r²SCANh run on NaBa₂₃W₇TcO₄₈ in F-43m, #216 finished: unit-cell volume = 5437 Å³, number of atoms in the cell = 320
PBE run on Ga₂NAs in P3m1, #156 finished: unit-cell volume = 69.57 Å³, number of atoms in the cell = 4
PBEsol run on Cs₂NaRhCl₆ in P-3m1, #164 finished: unit-cell volume (Z = 1) = 294.4 Å³
r²SCAN run on Mg₂IrAl in P6₃/mmc, #194 finished: unit-cell volume = 139.1 Å³, number of formula units Z = 2